Calculated properties

formula, symmetry, functional, result
NiCo2Fe, C2/m, DFT (PBE), cell volume V (8 atoms) 89.47 Å³; volume per atom 11.18 Å³
CeMoO3, Pnma, r²SCAN+U, volume of the unit cell (20 atoms) 265.6 Å³; volume per atom 13.28 Å³
AgCsF3, I4/mcm, DFT (r2SCAN), unit-cell volume (20 atoms) 349.4 Å³; volume per atom 17.47 Å³
Si2N2O, Cmc21, DFT (PBE), cell volume (Z = 4) 243.5 Å³; volume per atom 12.18 Å³
Y2Bi2SbCl, P3m1, PBE+D3(BJ), unit cell volume 373.1 Å³; number of atoms in the cell 12
Li2TeBr6, P-31m, DFT-LDA, conventional cell volume (9 atoms) 227.0 Å³
ZnAg3, P63/mmc, DFT (PBEsol), unit cell volume 127.4 Å³; number of formula units Z 2
BaSe3, Pc, DFT (PBEsol), volume of the unit cell (Z = 2) 242.4 Å³
Nb2Si, P-62m, r²SCAN+SOC, conventional cell volume 148.2 Å³; number of formula units Z 3
Th3Ni2PtP4, I-42d, DFT (r2SCAN), unit-cell volume (40 atoms) 767.2 Å³; volume per atom 19.18 Å³
Ti2LiSe4, Fd-3m, DFT (PBEsol), conventional cell volume (56 atoms) 1167 Å³
NiKAsO4, R-3, DFT (r2SCAN), "unit cell volume (hexagonal axes, Z = 6) 614.9 Å³; volume per atom 14.64 Å³"
Cd5S4Se, Cm, Stillinger-Weber (force field), volume of the unit cell (20 atoms) 507.7 Å³; volume per atom 25.38 Å³
Bi2O2S, Pnma, r²SCAN+rVV10, volume of the conventional unit cell (Z = 4) 351.8 Å³; volume per atom 17.59 Å³
Mn2CsSbS, I4mm, DFT (r2SCAN), cell volume V (Z = 2) 280.0 Å³
Ge3Si2As, R-3m, r²SCAN+D4, "cell volume (hexagonal axes, Z = 6) 790.2 Å³; volume per atom 21.95 Å³"